{"compound": "trigonal magnesium cadmium sulfide MgCd2S3", "space_group": "P3m1, trigonal", "system": "ε_biax = +3.6% in the (0001) plane", "method": "GGA-PBEsol", "strain component in the direction normal to (0001) [%]": -3.125}
{"compound": "trigonal ordered PtS0.2Se1.6Te0.2", "space_group": "P3m1, trigonal", "system": "ε_biax = +0.75% in the (0001) plane", "method": "r2SCAN+D3(BJ)", "strain component in the direction normal to (0001) [%]": -1.785}
{"compound": "rhombohedral Al2B5N6P", "space_group": "R3m, rhombohedral", "system": "ε_biax = -1.5% in the (0001) plane", "method": "r²SCAN", "strain component in the direction normal to (0001) [%]": 0.468}